DFT results

* hexagonal Sn3IrRh2Y3 (#189): DFT-r2SCAN N(EF) including spin-orbit coupling 0.88 per eV per atom
* orthorhombic Mg14YSb (#38): DFT-r2SCAN N(EF) including spin-orbit coupling 0.39 per eV per atom
* tetragonal AlGaPt2Fe2Ti2 (#115): DFT-r2SCAN N(EF) including spin-orbit coupling 0.33 per eV per atom
* trigonal PdNi2Te6 (#162): r2SCAN+rVV10 N(EF) including spin-orbit coupling 0.46 per eV per atom
* orthorhombic ZrInAuTe3 (#63): r2SCAN+rVV10 N(EF) including spin-orbit coupling 0.12 per eV per atom
* monoclinic Bi3Au2Pd4 (#12): DFT-r2SCAN N(EF) including spin-orbit coupling 0.29 per eV per atom
* orthorhombic InPt2Y2 (#65): DFT-r2SCAN N(EF) including spin-orbit coupling 0.49 per eV per atom
* TaW14Mo (Cmmm): DFT-r2SCAN N(EF) including spin-orbit coupling 0.34 per eV per atom